We ran r²SCAN, from the elastic constants on orthorhombic Ti₃Ru₂CuSb₃ [Imm2, #44] and found that its longitudinal sound speed of a polycrystal is 5.39 km/s, its shear sound speed of a polycrystal is 2.82 km/s and its Debye temperature from the elastic constants is 353 K.
When monoclinic IrSbAs [P2₁/c, #14] is calculated with r²SCAN, from the elastic constants, the longitudinal sound speed of a polycrystal is 5.09 km/s, the shear sound speed of a polycrystal is 3.00 km/s and the Debye temperature from the elastic constants is 363 K.
When CsNbO3 [P-1] is calculated with r²SCAN+rVV10, from the elastic constants, the longitudinal sound speed of a polycrystal is 3.39 km/s, the shear sound speed of a polycrystal is 1.80 km/s and the Debye temperature from the elastic constants is 214 K.
We ran r²SCAN+rVV10, from the elastic constants on tetragonal Mg₃ZrHg₅ [I4mm, #107] and found that its longitudinal sound speed of a polycrystal is 3.09 km/s, its shear sound speed of a polycrystal is 1.46 km/s and its Debye temperature from the elastic constants is 178 K.
When tetragonal BaTe₃ [P4̄2₁m, #113] is calculated with r²SCAN+rVV10, from the elastic constants, the longitudinal sound speed of a polycrystal is 3.01 km/s, the shear sound speed of a polycrystal is 1.79 km/s and the Debye temperature from the elastic constants is 179 K.
When Ti2CH [P3m1] is calculated with r²SCAN, from the elastic constants, the longitudinal sound speed of a polycrystal is 8.50 km/s, the shear sound speed of a polycrystal is 4.98 km/s and the Debye temperature from the elastic constants is 745 K.
When orthorhombic LiHCl₂ [Pmn2₁, #31] is calculated with r²SCAN, from the elastic constants, the longitudinal sound speed of a polycrystal is 4.02 km/s, the shear sound speed of a polycrystal is 2.48 km/s and the Debye temperature from the elastic constants is 311 K.